Calculated properties

Task: estimate the r2SCAN+rVV10 result for CsPuSn2Br8 (space group P-1).
Answer: electron effective mass for density of states calculations 12 m0, effective density of states in the conduction band at 300 K 9.8e+20 per cm³, energy separation to the next conduction band of the same spin 0.06 eV, spin splitting between the conduction band edges 1.36 eV, DOS effective mass m*_DOS (holes) 15 m0 and effective density of states in the valence band at 300 K 1.4e+21 per cm³

Task: estimate the r²SCAN result for MgCu4ZnAl2 (space group P4/mmm).
Answer: ε_1 at 633 nm 0.54 and imaginary part of the dielectric function at 633 nm 29

Task: estimate the r²SCAN result for Ti2TaSn (space group Cmcm).
Answer: perceptual lightness L* 76, a* 0.00, CIELAB b* 4 and C* (CIELAB color) 4

Task: estimate the r²SCAN result for CoPtZn2 (space group P4/mmm).
Answer: cobalt electric field gradient (V_zz) -4.21 ×10²¹ V/m², absolute value of eQV_zz/h at the cobalt nucleus 42.8 MHz, highest pure quadrupole resonance frequency of cobalt 9.15 MHz, zinc electric field gradient (V_zz) -2.75 ×10²¹ V/m² and η of the EFG at Zn 0.75

Task: estimate the WC result for SrZnAg (space group P-6m2) (constrained to the SrAuAg lattice) (remark: doubtful).
Answer: average Fermi velocity 5.754 10⁵ m/s

Task: estimate the r2SCAN+U result for thortveitite-type manganous pyrophosphate.
Answer: antiferromagnetic ordering temperature 12 K, magnetic ordering temperature in the mean-field approximation 17 K, Θ_CW -2.1 K, magnon band width 2.6 meV, speed of the fastest magnons 0.62 km/s and minimum magnon velocity v_min 0.40 km/s
In experiments on it, the Néel temperature is 14 K and the Curie-Weiss temperature is -13 K (polycrystal, magnetic susceptibility).

Q: What does r2SCAN+rVV10 shifted to the HSE06 gap give for C5H9Cl2N3 (space group P21/c)?
A: The long-wavelength refractive index is 1.77, the ε_inf is 3.12, the index of refraction at 589 nm is 1.81, the optical birefringence (λ → ∞) is 0.248, the Δn(589 nm) is 0.288 and the Abbe value is 23.

Q: What does r²SCAN give for Sr2Ni4Ga3 (space group Cmce)?
A: The mean Bader basin volume V_Bader of Sr is 17.1 Å^3, the mean Bader basin volume V_Bader of Ni is 16.4 Å^3 and the mean Bader basin volume V_Bader of Ga is 17.4 Å^3.

Task: estimate the r²SCAN result for Cs2Sr2PuO6 (space group C2/m).
Answer: formation energy -2.62 eV atom⁻¹

Task: estimate the r²SCAN result for HoCr2Si2 (space group I4/mmm).
Answer: mean onsite force constant of the holmium atoms 124 N/m, mean onsite force constant of the chromium atoms 157 N/m and mean onsite force constant of the silicon atoms 176 N/m

Q: What does r²SCAN give for Na2Te2O7 (space group Imma) (at 300 K)?
A: The lattice contribution to the thermal conductivity parallel to a is 2.7 W/(m·K), the lattice thermal conductivity along the b axis is 3.3 W/(m·K) and the c-axis lattice thermal conductivity is 2.5 W/(m·K).

Task: estimate the HSE06 result for Sr2SbH (space group P4/nmm) (on the lattice of Ca2SbH).
Answer: computed bandgap 1.26 eV

Task: estimate the r2SCAN+rVV10 result for P6/mmm YB2 (10-10) on Fm-3m Cu (111), fit 3.
Answer: smallest cross-interface atomic separation 1.91 Å and ΔΦ (YB2 relative to Cu) 0.0796 eV

Q: What does r2SCAN + spin-orbit coupling give for electrons in SrLa2WO7 (space group P21/c) (remark: The electrons are so heavy that they may hop rather than move in bands, which the calculation assumes)?
A: The maximum S²σ/τ at 900 K is 7.9 ×10¹⁰ W/(m K² s).

Task: estimate the r²SCAN result for Sc3Rh2PdGa3 (space group P-62m).
Answer: Fermi-level DOS projected onto Sc 3d orbitals (per eV per Sc atom) 0.65, Fermi-level DOS projected onto Rh 4d orbitals (per eV per Rh atom) 0.39, Fermi-level DOS projected onto Pd 4d orbitals (per eV per Pd atom) 0.20, Fermi-level DOS projected onto Ga 4s orbitals (per eV per Ga atom) 0.033 and Fermi-level DOS projected onto Ga 4p orbitals (per eV per Ga atom) 0.66

Q: What does r²SCAN give for the NiGaAlO4(110) surface (space group P4122)?
A: The surface energy γ is 1.68 J/m^2.

Task: estimate the r2SCAN+rVV10 result for YBiTe3 (space group P21/m) (at 300 K).
Answer: median speed of the phonons responsible for heat conduction along the easiest heat-flow direction 1.0 km/s and median relaxation time τ of the heat carriers in the direction of maximum thermal conductivity 18 ps

Task: estimate the r²SCAN result for HfTiSbP (space group P63mc).
Answer: resistivity × MFP, worst axis 51.5 ×10⁻¹⁶ Ω m²

Task: estimate the r²SCAN result for SrAu2In (space group P63/mmc).
Answer: Au 5d PDOS per atom integrated over occupied states 9.7, occupied Au 5d band centre relative to E_F -4.64 eV, In 5s PDOS per atom integrated over occupied states 1.5, occupied In 5s band centre relative to E_F -5.74 eV, In 5p PDOS per atom integrated over occupied states 2.6 and occupied In 5p band centre relative to E_F -2.84 eV

Q: What does r²SCAN give for Na5PbO5 (space group C2/m)?
A: The μ_0M is 0.076 T and the spin polarization ratio at the Fermi level is -100 %.

Q: What does r²SCAN give for PdGa on ZnTe(110)?
A: The interfacial energy σ is 1.06 J/m^2.

Task: estimate the r2SCAN+D4 result for SiTeS (space group P-1).
Answer: bulk modulus 14 GPa

Task: estimate the Stillinger-Weber (force field) result for CdHgTe2 (space group P-4m2) (pressurized to 8 GPa).
Answer: volume 29.0 Å^3/atom

Task: estimate the r2SCAN0 result for CaGe2O5 (space group P-1).
Answer: computed largest E_g near the Fermi energy 6.075 eV and computed highest occupied to lowest unoccupied eigenvalue gap 6.075 eV

Task: estimate the HSE06 + spin-orbit coupling result for mobile electrons in KH3PO3F (space group P21/c).
Answer: Seebeck coefficient S at T = 600 K and doping concentration 1e+18 cm⁻³ -715 μV K⁻¹, Seebeck coefficient S at T = 600 K and doping concentration 1e+19 cm⁻³ -517 μV K⁻¹, Seebeck coefficient S at T = 600 K and doping concentration 1e+20 cm⁻³ -319 μV K⁻¹ and Seebeck coefficient S at T = 600 K and doping concentration 1e+21 cm⁻³ -127 μV K⁻¹

Task: estimate the r²SCAN result for Pd8AlSe2 (space group C2/m).
Answer: intraband plasma frequency 3.23 eV, v_F,rms 3.85 ×10⁵ m/s, ρ_0 × λ 19.4 ×10⁻¹⁶ Ω m², lowest Drude plasma frequency 2.66 eV, ħω_p (max) 3.53 eV and resistivity–mean free path product along the best axis 15.8 ×10⁻¹⁶ Ω m²

Task: estimate the r²SCAN result for Sc4RhIr2Ga (space group R-3m).
Answer: Fermi-level DOS projected onto Sc 3d orbitals (per eV per Sc atom) 0.23, Fermi-level DOS projected onto Rh 4d orbitals (per eV per Rh atom) 0.34, Fermi-level DOS projected onto Ir 5d orbitals (per eV per Ir atom) 0.38, Fermi-level DOS projected onto Ga 4s orbitals (per eV per Ga atom) 0.10 and Fermi-level DOS projected onto Ga 4p orbitals (per eV per Ga atom) 0.26

Task: estimate the r²SCAN result for Ta3VC2As2 (space group P3m1).
Answer: intraband plasma frequency 4.59 eV, v_F,rms 5.54 ×10⁵ m/s, ρ_0 × λ 13.4 ×10⁻¹⁶ Ω m², lowest Drude plasma frequency 4.46 eV, ħω_p (max) 4.84 eV and resistivity–mean free path product along the best axis 12.8 ×10⁻¹⁶ Ω m²

Task: estimate the LDA result for RbLiMgSe2 (space group I-4m2).
Answer: direction-averaged hole mass m_h (harmonic mean) 1.140 m0

Task: estimate the r2SCAN+rVV10 with HSE06 band edges result for a Fd-3m NdPt2 (111)/P63mc AlN (11-20) Schottky contact (remark: this method failed a lab check: a barrier's change between two metals on one substrate; 4f levels left out).
Answer: Schottky barrier height for electrons 2.53 eV and Schottky barrier height for holes 3.11 eV

Task: estimate the r2SCAN + spin-orbit coupling result for HoB2C2 (space group P4/mbm) (remark: The undoped crystal's own electrons and holes change the coefficient by 10 μV/K or more up to 10²¹ per cm³ at 300 K, up to 10²¹ at 600 K and up to 10²¹ at 900 K, and the second set's often at heavier doping and lower temperature too. Those values, of which some even have their sign reversed, hang on the overlap, and on giving electrons and holes the same relaxation time. r2SCAN can close a real gap. In the DFT code and without spin-orbit coupling, HSE06 gives these bands no gap).
Answer: intrinsic Seebeck coefficient at 300 K with DOS scattering -5 μV K⁻¹, intrinsic Seebeck coefficient at 600 K with DOS scattering -4 μV K⁻¹ and intrinsic Seebeck coefficient at 900 K with DOS scattering -3 μV K⁻¹

Task: estimate the r2SCAN+U+rVV10 result for Na2CeVCl8 (space group P2/m).
Answer: volume 25.5 Å^3/atom